We ran r²SCAN+rVV10 on TlAuTe [P2₁3, #198] and found that its total magnetic moment per formula unit is 0.00 μB. When Gd2H2BrCl3 [P3m1] is calculated with r²SCAN+rVV10, the M_tot per f.u. is 0.00 μB.